{"compound": "PbSnSeS", "space_group": "P4/mmm", "method": "SevenNet-l3i5 (machine-learned potential)", "conventional cell volume (4 atoms) [Å³]": 109.4, "volume per atom [Å³]": 27.35}
{"compound": "CuAsSe", "space_group": "Pnma", "method": "DFT (r2SCAN)", "conventional cell volume [Å³]": 257.1, "number of atoms in the cell": 12}
{"compound": "Ca4NiSe6", "space_group": "R-3c, #167", "method": "PET-OMAD-S (machine-learned potential)", "conventional cell volume (hexagonal axes, Z = 6) [Å³]": 1517, "volume per atom [Å³]": 22.99}
{"compound": "SnSe7", "space_group": "P2, #3", "method": "r2SCAN+rVV10", "conventional cell volume (72 atoms) [Å³]": 1884}
{"compound": "In8GaBi2", "space_group": "Immm, #71", "method": "DFT-PBEsol", "conventional cell volume [Å³]": 588.9, "number of atoms in the cell": 22}
{"compound": "1T-MnSe2", "space_group": "P-3m1, #164", "method": "optB86b-vdW", "conventional cell volume [Å³]": 59.77, "number of atoms in the cell": 3, "volume per atom [Å³]": 19.92}
{"compound": "Ag2PbAsI", "space_group": "P3m1, #156", "method": "PBE+D3", "conventional cell volume [Å³]": 139.6, "number of formula units Z": 1, "volume per atom [Å³]": 27.92}
{"compound": "NiPdPb2O8", "space_group": "Imm2", "method": "PET-MAD-S 1.6 (machine-learned potential)", "conventional cell volume (Z = 2) [Å³]": 284.3}
{"compound": "La2SeO5", "space_group": "Aem2, #39", "method": "DFT-PBEsol", "conventional cell volume [Å³]": 1047, "number of atoms in the cell": 64}
{"compound": "Ga2PAs", "space_group": "Cm, #8", "method": "hybrid DFT (HSE06)", "conventional cell volume [Å³]": 519.0, "number of formula units Z": 6, "volume per atom [Å³]": 21.62}
{"compound": "C16H19BrO2S", "space_group": "P-1", "method": "r2SCAN+rVV10", "conventional cell volume [Å³]": 734.0, "number of formula units Z": 2, "volume per atom [Å³]": 9.410}
{"compound": "CsCuF6", "space_group": "P4_2/mcm, #132", "method": "DFT (r2SCAN)", "conventional cell volume (16 atoms) [Å³]": 290.4}
{"compound": "GeAl2SnO6", "space_group": "R3", "method": "MACE-MPA-0 (machine-learned potential)", "conventional cell volume (hexagonal axes) [Å³]": 325.7, "number of formula units Z": 3, "volume per atom [Å³]": 10.86}
{"compound": "Sc2HfAlC", "space_group": "P4/mmm", "method": "HISS+SOC", "conventional cell volume (5 atoms) [Å³]": 88.74}
{"compound": "SrTa3Au", "space_group": "Pmma, #51", "method": "DFT (r2SCAN)", "conventional cell volume [Å³]": 1838, "number of formula units Z": 16, "volume per atom [Å³]": 22.98}
{"compound": "B1 TaC", "method": "MS2", "conventional cell volume [Å³]": 87.85, "number of formula units Z": 4}